Calculated properties

Mn3Rh13 (space group Im-3m), double counting: fixed, bands: r2scan, kelvin: 600
functional: r2SCAN+DMFT at 600 K with a fixed double counting
resistivity's change with a tenth of the assumed scattering rate: 31 %
paramagnet's power factor at 600 K by DMFT: 0.1 μW/(cm K²)
paramagnet's electronic thermal conductivity at 600 K by DMFT: 46.5 W/(m K)